First-principles data

TiSn(PO₄)₂ in #11 (at 600 K) was studied in r²SCAN, where its lattice contribution to the thermal conductivity equals 1.7 W m⁻¹ K⁻¹, its isotope-pure lattice thermal conductivity (LTC) equals 1.7 W m⁻¹ K⁻¹, its κ_lat (grain size 100 nm) equals 1.6 W m⁻¹ K⁻¹, its lattice thermal diffusivity (D_lat) equals 0.65 mm²/s, its volumetric heat capacity at constant volume equals 2.68 MJ/(m³ K) and its heat-capacity-weighted anharmonic phonon linewidth as a percentage of frequency equals 5.1. Within HSE06, the BiTe₂(010) surface in #12 (BiTe₂ termination above BiTe₂, from the bulk band edges) is found to have an E_vac − E_CBM of 4.3 eV. ordered Hg₀.₂₅Zn₀.₇₅Se in #160 was studied in CAM-B3LYP, where its average volume per atom equals 25 A^3/atom. Within r²SCAN, SrRhIrSi₂ in #119 (remark: metallic, and in good metals electrons carry most of the heat) is found to have a bulk-to-shear modulus ratio of 1.26, a longitudinal speed of sound of 5.11 km/s, a transverse acoustic velocity of 3.17 km/s, a v_m of 3.50 km/s, a Debye temperature θ_D of 398 K and a minimum lattice thermal conductivity of 0.93 W m⁻¹ K⁻¹.